With DFT-r2SCAN, we obtain for GaVO4 (space group #63) a max. polar LO freq. of 1032 cm^-1.

Calculations on BaCaSn2O6 (space group Pmn21) with DFT-r2SCAN yield a max. polar LO freq. of 743 cm^-1.

With r2SCAN and r2SCAN+rVV10, we obtain for MgCdZn2Te4 (space group I-42m) a max. polar LO freq. of 286 cm^-1.

Calculations on K2Cr2O7 (space group #15) with DFT-r2SCAN yield a max. polar LO freq. of 1046 cm^-1.

With r2SCAN+U and HSE06, we obtain for MnVF5·2H2O (space group Imma) a max. polar LO freq. of 3680 cm^-1.

With r2SCAN and r2SCAN+rVV10, we obtain for CaHI (space group P4/nmm) a max. polar LO freq. of 1062 cm^-1.

Calculations on K2NaGaP2 (space group #72) with r2SCAN and r2SCAN+rVV10 yield a max. polar LO freq. of 322 cm^-1.

With r2SCAN and r2SCAN+rVV10, we obtain for Cu3TaTe3S (space group R3m) a max. polar LO freq. of 403 cm^-1.

With r2SCAN and r2SCAN+rVV10, we obtain for WMoTe3Se (space group #156) a max. polar LO freq. of 296 cm^-1.

Calculations on CaBiCuS3 (space group #11) with DFT-r2SCAN yield a max. polar LO freq. of 289 cm^-1.

With r2SCAN and r2SCAN+rVV10, we obtain for BaErAgSe3 (space group #63) a max. polar LO freq. of 199 cm^-1.

With DFT-r2SCAN, we obtain for Mg2AlTaN4 (space group #31) a max. polar LO freq. of 875 cm^-1.

Calculations on La2SiO5 (space group P21/c) with DFT-r2SCAN yield a max. polar LO freq. of 1024 cm^-1.

Calculations on Ag2ZnMnO4 (space group #10) with r2SCAN+U and HSE06 yield a max. polar LO freq. of 679 cm^-1.

With DFT-r2SCAN, we obtain for marcasite FeTe2 (space group #58) a max. polar LO freq. of 307 cm^-1.

With DFT-r2SCAN, we obtain for Ca4TiN4 (space group #2) a max. polar LO freq. of 730 cm^-1.

With r2SCAN and r2SCAN+rVV10, we obtain for SnTe (space group #62) a max. polar LO freq. of 148 cm^-1. In experiments on SnTe (rock salt, Fm-3m), the zone-centre LO phonon is 17.2 meV (4 K).

With r2SCAN and r2SCAN+rVV10, we obtain for SrMgTe2 (space group #166) a max. polar LO freq. of 244 cm^-1.

With DFT-r2SCAN, we obtain for BiZrSbO6 (space group #163) a max. polar LO freq. of 682 cm^-1.

Calculations on Mo3Te4Se2 (space group #156) with r2SCAN and r2SCAN+rVV10 yield a max. polar LO freq. of 337 cm^-1.

Calculations on BaO2 (space group #14) with DFT-r2SCAN yield a max. polar LO freq. of 886 cm^-1.